Simulation summary

According to r²SCAN, the (001) surface plane of Ti2TaW2Mo4 in C2/m, no. 12 (13.4 Å thick film) has a density of states within about 0.2 eV of the Fermi level of 0.857 states/eV per atom.
At the PBEsol level, Ta2NbN3 in P-6 (+0.75% biaxial strain in the (0001) plane) shows a density of states within about 0.2 eV of the Fermi level of 0.111 states/eV per atom, an energy relative to the unstrained cell of 2.466 meV/atom and a mean in-plane stress, positive in tension of 4.901 GPa.
At the PBEsol level, L12 TiRh3 (uniaxial strain ε = -3% along [111]) shows a density of states within about 0.2 eV of the Fermi level of 0.892 states/eV per atom, a mean Fermi velocity of 4.165 10⁵ m/s, an energy relative to the unstrained cell of 18.89 meV/atom and a uniaxial stress, positive in tension of -14.91 GPa.
According to WC, Ir5Pt in Cmmm, no. 65 ((001)-plane biaxial strain: +2%) has a density of states within about 0.2 eV of the Fermi level of 1.057 states/eV per atom.